rocksalt CaO, magnesium in an interstitial position; r²SCAN, against HSE06's band edges; depth of the deepest CTL from the closest band edge: 0.20 eV
B14As3P11 (space group C2), interstitial H; r²SCAN+rVV10, against HSE06's band edges; depth of the deepest CTL from the closest band edge: 0.85 eV; donor level below the CBM: 1.04 eV; acceptor ionization energy: 1.49 eV; formation energy of interstitial H⁺ with the Fermi level at the valence band maximum: 2.21 eV